Simulation summary

We ran MACE-MPA-0 (machine-learned potential) on tetragonal NpOs2Si2 (space group I4/mmm) and found that its volume of the unit cell (Z = 2) is 169.9 Å³.
We ran Stillinger-Weber (force field) on tetragonal ordered Zn0.5Cd0.5S (space group P-4m2) and found that its conventional cell volume (4 atoms) is 88.63 Å³ and its volume per atom is 22.16 Å³.
We ran DFT (r2SCAN) on trigonal Li2WF6 (space group P-31c) and found that its unit cell volume (Z = 2) is 195.8 Å³.
When corundum-type Mg4Ta2O9 (space group P-3c1) is calculated with revPBE, the conventional cell volume is 340.2 Å³ and the number of formula units Z is 2.
We ran r2SCAN+rVV10 on Pb2Cu2Cl7 (space group C2/m) and found that its unit cell volume is 599.1 Å³ and its number of atoms in the cell is 22.
We ran r2SCAN+SOC on tetragonal Ga4AlN4As (space group I-4m2) and found that its cell volume (Z = 2) is 259.9 Å³.
We ran RPBE on 1T-LiTiS2 (space group P-3m1) and found that its volume of the conventional unit cell is 65.93 Å³, its number of formula units Z is 1 and its volume per atom is 16.48 Å³.
We ran DFT (PBEsol) on Pb2TiSnO6 (space group P4mm) and found that its unit cell volume is 130.3 Å³ and its number of atoms in the cell is 10.
We ran DFT (PBEsol) on tetragonal LaYP2O8 (space group I-4m2) and found that its cell volume is 305.9 Å³ and its number of atoms in the cell is 24.
When orthorhombic C4N6 (space group Cmce) is calculated with vdW-DF3-opt1, the unit cell volume is 518.2 Å³ and the number of atoms in the cell is 40.
We ran DFT (r2SCAN) on monoclinic PdPtSbO6 (space group C2/c) and found that its volume of the unit cell is 410.4 Å³ and its number of formula units Z is 4.
We ran DFT (PBEsol) on hexagonal Co3Ni (space group P-6m2) and found that its volume of the conventional unit cell (4 atoms) is 41.36 Å³.
We ran B3LYP on tetragonal RbH2PO4 (space group I-42d) and found that its unit cell volume is 437.8 Å³ and its number of atoms in the cell is 32.
We ran DFT (PBEsol) on cubic GeTe (space group Fm-3m) and found that its conventional cell volume (Z = 4) is 206.0 Å³.
When orthorhombic LaZrSe3 (space group Cmcm) is calculated with r2SCAN+rVV10, the unit-cell volume (20 atoms) is 498.8 Å³.
When triclinic Cu2ZnTcO6 (space group P-1) is calculated with DFT (r2SCAN), the cell volume (20 atoms) is 225.6 Å³.